Calculated properties

compound, symmetry, case, method, result
Ca6Te5Se, C2/m, electrons, HSE06+SOC, Seebeck coefficient at room temperature and a carrier concentration of 1e+18 cm⁻³ -480 μV K⁻¹; Seebeck coefficient at room temperature and a carrier concentration of 1e+19 cm⁻³ -285 μV K⁻¹; Seebeck coefficient at room temperature and a carrier concentration of 1e+20 cm⁻³ -114 μV K⁻¹; Seebeck coefficient at room temperature and a carrier concentration of 1e+21 cm⁻³ -25 μV K⁻¹
MnCo3Ga2, P-3m1, -, DFT (r2SCAN), lattice parameter a 4.027 Å; lattice parameter c 9.893 Å
La2PtCu3, Pmm2, -, DFT (r2SCAN), average Bader volume of La 22.0 Å3; average Bader volume of Pt 26.2 Å3; average Bader volume of Cu 18.9 Å3
Ag5Au5Ga2, C2/m, -, DFT (r2SCAN), N(E_F) 0.27 per eV per atom
PrCoGe3, I4mm, -, DFT (r2SCAN), average Bader volume of Pr 20.0 Å3; average Bader volume of Co 14.2 Å3; average Bader volume of Ge 19.1 Å3
CdHg2Zn2Se5, I-4m2, "biaxial ε_∥ = -1%, (001) plane", Stillinger-Weber (force field), minimum optical phonon frequency ω_min at the Γ point (imaginary modes negative) 40.29 cm⁻¹
Sr4Ir3C5, C2/m, -, DFT (r2SCAN), N(E_F) including spin-orbit coupling 0.42 per eV per atom
indium tantalate (InTaO4), I41md, -, DFT (r2SCAN), Pugh ratio (K/G) 2.56; longitudinal wave velocity 6.31 km/s; transverse wave speed c_T 3.20 km/s; v_m 3.58 km/s; characteristic Debye temperature Θ 462 K; minimum phonon thermal conductivity 1.3 W/mK